{"compound": "PaCaO2N", "space_group": "I4/mcm", "method": "r²SCAN", "effective hole mass parallel to the ab plane [m_0]": 4.4, "hole effective mass along [001] [m_0]": 0.38}